Compound	Space group	Method	αh	Averaged LO-phonon energy ELO [meV]
Ca2ZrTiSi2O10	P-1	DFT (r2SCAN)	5.94	78